DFT results

Task: estimate the r2SCAN meta-GGA result for ThFe4Al8 [I4/mmm].
Answer: rigidity modulus 86.1 GPa, Young's modulus 208 GPa, Poisson's ratio (μ) 0.21, crystallographic density Dx 5.69 g/cm3, hydrostatic bulk modulus 118 GPa and universal elastic anisotropy index 0.33

Task: estimate the r2SCAN meta-GGA result for Mg2RhSn2 [C2/m].
Answer: rigidity modulus 17.8 GPa, Young's modulus 48.8 GPa, Poisson's ratio (μ) 0.37, crystallographic density Dx 6.03 g/cm3, hydrostatic bulk modulus 61.9 GPa and universal elastic anisotropy index 1.7

Task: estimate the r2SCAN meta-GGA result for Ti8N5 [R-3m].
Answer: rigidity modulus 98 GPa and Young's modulus 256 GPa

Task: estimate the r2SCAN meta-GGA result for Ba6SnNb4O18 [R-3m].
Answer: rigidity modulus 66.3 GPa, Young's modulus 169 GPa, Poisson's ratio (μ) 0.28, crystallographic density Dx 6.39 g/cm3, hydrostatic bulk modulus 126 GPa and universal elastic anisotropy index 0.47

Q: What does r2SCAN meta-GGA give for AgIn3Sn2S8 [R3m]?
A: The rigidity modulus is 10.8 GPa, the Young's modulus is 30.3 GPa, the Poisson's ratio (μ) is 0.41, the crystallographic density Dx is 4.71 g/cm3, the hydrostatic bulk modulus is 54.0 GPa and the universal elastic anisotropy index is 7.9.

Task: estimate the r2SCAN meta-GGA result for Gd2SiO4Te [Pbcm].
Answer: rigidity modulus 57.6 GPa, Young's modulus 149 GPa, Poisson's ratio (μ) 0.29, crystallographic density Dx 7.29 g/cm3, hydrostatic bulk modulus 118 GPa and universal elastic anisotropy index 0.07

Q: What does r2SCAN meta-GGA give for LaPdIn [P-62m]?
A: The rigidity modulus is 23.9 GPa, the Young's modulus is 65.1 GPa, the Poisson's ratio (μ) is 0.36, the crystallographic density Dx is 8.23 g/cm3, the hydrostatic bulk modulus is 79.7 GPa and the universal elastic anisotropy index is 1.4.

Task: estimate the r2SCAN meta-GGA result for TiSe [P63/mmc].
Answer: rigidity modulus 83 GPa and Young's modulus 198 GPa

Task: estimate the r2SCAN meta-GGA result for CoNi5 [P-6m2].
Answer: rigidity modulus 96.1 GPa, Young's modulus 251 GPa, Poisson's ratio (μ) 0.31, crystallographic density Dx 9.23 g/cm3, hydrostatic bulk modulus 218 GPa and universal elastic anisotropy index 0.47

Task: estimate the r2SCAN meta-GGA result for Y3SbP2 [P-3m1].
Answer: rigidity modulus 51.8 GPa, Young's modulus 128 GPa, Poisson's ratio (μ) 0.23, crystallographic density Dx 4.98 g/cm3, hydrostatic bulk modulus 80.3 GPa and universal elastic anisotropy index 0.63

Task: estimate the r2SCAN meta-GGA result for VAl13 [C2/m].
Answer: rigidity modulus 39.6 GPa, Young's modulus 104 GPa, Poisson's ratio (μ) 0.32, crystallographic density Dx 2.98 g/cm3, hydrostatic bulk modulus 93.9 GPa and universal elastic anisotropy index 1.4

Q: What does r2SCAN meta-GGA give for Sm4O4Se3 [Amm2]?
A: The rigidity modulus is 36 GPa and the Young's modulus is 95 GPa.

Q: What does r2SCAN meta-GGA give for Y2Fe2B2C [C2/m]?
A: The rigidity modulus is 81 GPa and the Young's modulus is 202 GPa.

Q: What does r2SCAN+rVV10 give for C9H19NO7 [P1]?
A: The rigidity modulus is 7.5 GPa, the Young's modulus is 20.0 GPa, the Poisson's ratio (μ) is 0.33, the crystallographic density Dx is 1.50 g/cm3, the hydrostatic bulk modulus is 18.8 GPa and the universal elastic anisotropy index is 2.6.

Q: What does DFT (PBEsol) give for SmCuSb2 [P4/nmm]?
A: The rigidity modulus is 36 GPa and the Young's modulus is 94 GPa.

Q: What does r2SCAN meta-GGA give for Y2ZnAl3 [Fmmm]?
A: The rigidity modulus is 61.7 GPa, the Young's modulus is 146 GPa, the Poisson's ratio (μ) is 0.18, the crystallographic density Dx is 4.30 g/cm3, the hydrostatic bulk modulus is 73.5 GPa and the universal elastic anisotropy index is 0.68.